Calculated properties

According to PET-OMat-S (machine-learned potential), tetragonal Ta3Zr2N5 (I4/mmm, no. 139) has a conventional cell volume (Z = 2) of 226.8 Å³ and a volume per atom of 11.34 Å³.
According to SevenNet-l3i5 (machine-learned potential), tetragonal Lu5Se4S (I4/mmm, no. 139) has a unit cell volume of 436.8 Å³ and a number of formula units Z of 2.
At the HSEsol level, rhombohedral CdMgBr4 (R-3m, no. 166) shows a unit-cell volume (hexagonal axes) of 522.5 Å³ and a number of formula units Z of 3.
According to PBEsol, tetragonal BiGa (I4/m, no. 87) has a cell volume (Z = 8) of 404.6 Å³.
At the r2SCAN level, trigonal Mg2Sc2N (P-3m1, no. 164) shows a cell volume (5 atoms) of 93.70 Å³.
At the PBEsol level, rhombohedral B5As2P3 (R3m, no. 160) shows a unit cell volume (hexagonal axes, 30 atoms) of 370.1 Å³ and a volume per atom of 12.34 Å³.
At the r2SCAN+rVV10 level, Si2O3Cl2 (P321) shows a cell volume V of 161.1 Å³, a number of atoms in the cell of 7 and a volume per atom of 23.01 Å³.
At the HISS level, hexagonal Na2K4PSb (P-6m2, no. 187) shows a unit cell volume of 272.6 Å³, a number of formula units Z of 1 and a volume per atom of 34.07 Å³.
At the r2SCAN level, orthorhombic ZnCa2Li (Pmma, no. 51) shows a volume of the unit cell of 233.1 Å³ and a number of formula units Z of 2.
According to PET-OMAD-S (machine-learned potential), monoclinic ordered Sc2Se1.5Te1.5 (C2, no. 5) has a volume of the unit cell of 505.2 Å³ and a number of atoms in the cell of 20.
At the PBE+U level, hexagonal NiEuTmAs2 (P6_3mc, no. 186) shows a cell volume of 221.2 Å³ and a number of atoms in the cell of 10.
According to MACE-MPA-0+D3(BJ) (machine-learned potential), Sn3S4Se2 (R3) has a volume of the unit cell (hexagonal axes) of 629.2 Å³ and a number of atoms in the cell of 27.
According to r2SCAN, orthorhombic Zn2RhTa (Cmm2, no. 35) has a unit cell volume of 118.1 Å³ and a number of formula units Z of 2.
At the PET-MAD-S 1.6 (machine-learned potential) level, rhombohedral HfTiCN (R3m, no. 160) shows a conventional cell volume (hexagonal axes) of 131.8 Å³, a number of formula units Z of 3 and a volume per atom of 10.98 Å³.
At the HSE06 level, orthorhombic MgCdSTe (Pmm2, no. 25) shows a unit cell volume of 115.5 Å³ and a number of formula units Z of 1.
At the TPSS level, zinc-blende GaP (F-43m, no. 216) shows a cell volume V of 164.8 Å³ and a number of formula units Z of 4.
According to MACE-MPA-0 (machine-learned potential), monoclinic Co6Ti2Sc3Lu (Cm, no. 8) has a volume of the unit cell of 356.6 Å³, a number of atoms in the cell of 24 and a volume per atom of 14.86 Å³.
At the r2SCAN level, tetragonal Mn5VNb4 (P4/mmm, no. 123) shows a cell volume V (Z = 1) of 143.4 Å³ and a volume per atom of 14.34 Å³.
According to PBEsol, NbWO4 (Cmmm) has a unit cell volume of 136.0 Å³ and a number of formula units Z of 2.
According to LDA, orthorhombic CdSbSnI (Pmmn, no. 59) has a unit cell volume of 232.9 Å³ and a number of formula units Z of 2.
According to rev-vdW-DF2, tetragonal NbHf4N4 (I4/m, no. 87) has a cell volume V of 225.3 Å³, a number of atoms in the cell of 18 and a volume per atom of 12.52 Å³.
At the r2SCAN+rVV10 level, trigonal MnNbSb2 (P-3m1, no. 164) shows a unit cell volume of 85.72 Å³, a number of atoms in the cell of 4 and a volume per atom of 21.43 Å³.
According to revPBE+D3, hexagonal InYO3 (P6_3cm, no. 185) has a cell volume V of 424.5 Å³ and a number of atoms in the cell of 30.
At the r2SCAN+rVV10 level, tetragonal Sn2Ru (I4/mcm, no. 140) shows a unit cell volume of 232.2 Å³, a number of atoms in the cell of 12 and a volume per atom of 19.35 Å³.
According to r2SCAN+U, ZnNi(BO3)2 (R-3) has a cell volume V (hexagonal axes, 30 atoms) of 255.3 Å³ and a volume per atom of 8.510 Å³.
According to LDA, rhombohedral Sn2SiC2 (R3m, no. 160) has a unit cell volume (hexagonal axes) of 486.7 Å³ and a number of formula units Z of 6.
At the vdW-DF3-opt1 level, tetragonal ZnPd5P (P4/mmm, no. 123) shows a unit cell volume (Z = 1) of 102.5 Å³.
According to PBE+U, tetragonal MnSe (I-4m2, no. 119) has a volume of the conventional unit cell (4 atoms) of 108.1 Å³ and a volume per atom of 27.03 Å³.
According to PET-OMAD-S (machine-learned potential), monoclinic ordered Mg0.5Zn0.5S0.25Te0.75 (Pm, no. 6) has a cell volume V (8 atoms) of 223.4 Å³.
According to r2SCAN, monoclinic Ni5Ba2Ge4 (C2/m, no. 12) has a cell volume (22 atoms) of 420.4 Å³.
According to PBEsol, Li3As (Fm-3m) has a cell volume V of 224.5 Å³ and a number of formula units Z of 4.
According to rev-vdW-DF2, trigonal InCu2LaO4 (P-3m1, no. 164) has a unit cell volume of 129.9 Å³, a number of atoms in the cell of 8 and a volume per atom of 16.23 Å³.